Simulation summary

HSE06 hybrid DFT run on Ca3Fe2Mo2O12 (P1) finished: theoretical E_g = 3.0 eV
HSE06 hybrid DFT run on trigonal Mn2O9Sr3Tc (P-3m1, no. 164) finished: theoretical E_g = 0.0 eV
r2SCAN meta-GGA run on tetragonal BaO5PdPr2 (P4/mbm, no. 127) finished: m* of holes parallel to the (001) plane = 5.2 m₀, c-axis hole effective mass = 2.5 m₀
HSE06 hybrid DFT run on zinc-blende GaAs (F-43m), Cu on Ga's site next to interstitial Li finished: ε(0/−) − E_v = 0.15 eV, E_c − ε(0/−) = 1.20 eV